Simulation summary

When Hf2AlN MAX phase [P6_3/mmc, no. 194] is calculated with PBEsol with spin–orbit coupling, the resistivity ρ_a at T = 300 K is 18 uOhm cm and the c-axis resistivity at 300 K is 25 uOhm cm. When Co2(AsO4)Cl [P4/nmm] is calculated with DFT-r2SCAN, the ΔH_f is -1.22 eV/atom. When MgY2Zn [P4/mmm] is calculated with DFT-r2SCAN, the ρ_0λ within the basal plane is 19.87 10⁻¹⁶ Ω m² and the ρ × λ parallel to the c axis is 12.35 10⁻¹⁶ Ω m². We ran DFT-r2SCAN on monoclinic Au2ZnIn [P2_1/m, no. 11] and found that its average volume per atom is 18.8 A^3/atom. We ran DFT-r2SCAN on monoclinic Sr2Ag2Al [C2/m, no. 12] and found that its average volume per atom is 28.0 A^3/atom. When triclinic C22H24O4S2 [P-1, no. 2] is calculated with r2SCAN+rVV10, the hull distance is 168 meV atom⁻¹, the crystal binding energy relative to isolated atoms is 4.85 eV/atom and the crystallographic density D_x is 1.39 g/cc. When rhombohedral ordered Ni3Te1.5Se0.5 [R3, no. 146] is calculated with DFT-PBEsol, the average volume per atom is 16.4 A^3/atom. When cubic SrCaAuAs [F-43m, no. 216] is calculated with DFT-HSE06, the calculated band gap is 0.65 eV. We ran DFT-r2SCAN on orthorhombic ScAg6Al6 [Immm, no. 71] and found that its reflectance at 450 nm is 62 %, its reflectance at 550 nm is 62 %, its reflectance at 633 nm is 64 % and its reflectance at 650 nm is 64 %. When tetragonal CrIr4 [I4/m, no. 87] is calculated with DFT-r2SCAN, the average volume per atom is 13.9 A^3/atom. We ran DFT-r2SCAN on HfNiPdSn [F-43m] and found that its number of 5s electrons per tin atom in filled states is 1.3, its occupied Sn 5s band center relative to the Fermi level is -8.76 eV, its number of 5p electrons per tin atom in filled states is 3.1 and its occupied Sn 5p band center relative to the Fermi level is -3.96 eV. We ran DFT-PBEsol on orthorhombic K3CuO2 [Ibam, no. 72] and found that its average ε_∞ is 3.554 and its long-wavelength refractive index n_∞ averaged over polarisation directions is 1.885.